Computed values

## Ac$_3$Si$_2$S$_8$I (space group C2/c, #15), vacant Ac site (Va$_\text{Ac}$), site (0.2, 0.38, 0.68), multiplicity 8, Wyckoff letter f
HSE06 hybrid DFT results
transition level ε(−/3−) measured from the VBM: 1.55 eV
transition level ε(−/3−) measured down from the CBM: 2.46 eV

## Bi$_2$Mo$_3$O$_{12}$ (space group P2$_1$/c, #14), Sn incorporated on the Bi sublattice (Sn$_\text{Bi}$), 4e site (0.09, 0.13, 0.42)
HSE06 hybrid DFT results
transition level ε(+/−) measured from the VBM: 2.14 eV
transition level ε(+/−) measured down from the CBM: 1.54 eV

## MgCN$_2$ (space group R-3m, #166), N self-interstitial (N$_\text{i}$)
DD-RSH-CAM results
transition level ε(+/0) measured from the VBM: 0.84 eV
transition level ε(+/0) measured down from the CBM: 5.89 eV
transition level ε(0/−) measured from the VBM: 3.51 eV
transition level ε(0/−) measured down from the CBM: 3.22 eV
transition level ε(−/3−) measured from the VBM: 4.77 eV
transition level ε(−/3−) measured down from the CBM: 1.96 eV

## Cd$_2$GeSiP$_4$ (space group I-4, #82), vacant Ge site (Va$_\text{Ge}$)
r2SCAN with HSE06 band edges results
transition level ε(2+/+) measured from the VBM: 0.62 eV
transition level ε(2+/+) measured down from the CBM: 1.47 eV
transition level ε(+/0) measured from the VBM: 0.63 eV
transition level ε(+/0) measured down from the CBM: 1.45 eV
transition level ε(0/−) measured from the VBM: 1.61 eV
transition level ε(0/−) measured down from the CBM: 0.48 eV

## Ba6SnNb4O18 (space group R-3m), Ti on Nb's site, site 6c at 0 0 0.28
HSE06 hybrid DFT results
transition level ε(+/−) measured from the VBM: 0.97 eV
transition level ε(+/−) measured down from the CBM: 3.80 eV

## SnO (space group Pmn21), interstitial Li
r2SCAN+rVV10 with HSE06 band edges results
transition level ε(+/0) measured from the VBM: 2.04 eV
transition level ε(+/0) measured down from the CBM: 0.04 eV

## melilite-type Ba$_2$ZnGe$_2$O$_7$, Li incorporated on the Zn sublattice (Li$_\text{Zn}$)
HSE06 hybrid DFT results
transition level ε(+/0) measured from the VBM: 0.58 eV
transition level ε(+/0) measured down from the CBM: 4.46 eV
transition level ε(0/−) measured from the VBM: 1.01 eV
transition level ε(0/−) measured down from the CBM: 4.03 eV